r²SCAN run on Y2PdAu (P4/mmm) finished: mean atoms-in-molecules (AIM) charge on Y = 1.69 e, mean atoms-in-molecules (AIM) charge on Pd = -1.61 e, mean atoms-in-molecules (AIM) charge on Au = -1.78 e
r²SCAN run on BaCuZn (P63/mmc) finished: mean atoms-in-molecules (AIM) charge on Ba = 1.15 e, mean atoms-in-molecules (AIM) charge on Cu = -0.71 e, mean atoms-in-molecules (AIM) charge on Zn = -0.44 e
r²SCAN run on Ba2Mg3In5 (P-4m2) finished: mean atoms-in-molecules (AIM) charge on Ba = 1.23 e, mean atoms-in-molecules (AIM) charge on Mg = 1.31 e, mean atoms-in-molecules (AIM) charge on In = -1.28 e
r²SCAN run on CaRuF6 (R-3) finished: mean atoms-in-molecules (AIM) charge on Ca = 1.72 e, mean atoms-in-molecules (AIM) charge on Ru = 2.25 e, mean atoms-in-molecules (AIM) charge on F = -0.66 e
r²SCAN run on LaIn3 (I4/mmm) finished: mean atoms-in-molecules (AIM) charge on La = 1.24 e, mean atoms-in-molecules (AIM) charge on In = -0.41 e
r²SCAN run on LaSc(PO4)2 (P-3m1) finished: mean atoms-in-molecules (AIM) charge on La = 2.31 e, mean atoms-in-molecules (AIM) charge on Sc = 2.22 e, mean atoms-in-molecules (AIM) charge on P = 3.90 e, mean atoms-in-molecules (AIM) charge on O = -1.54 e
r²SCAN run on Y2Ni3GaSn4 (P-4m2) finished: mean atoms-in-molecules (AIM) charge on Y = 1.69 e, mean atoms-in-molecules (AIM) charge on Ni = -0.68 e, mean atoms-in-molecules (AIM) charge on Ga = -0.08 e, mean atoms-in-molecules (AIM) charge on Sn = -0.32 e
r²SCAN run on Y2CuP (Amm2) finished: mean atoms-in-molecules (AIM) charge on Y = 1.56 e, mean atoms-in-molecules (AIM) charge on Cu = -1.29 e, mean atoms-in-molecules (AIM) charge on P = -1.82 e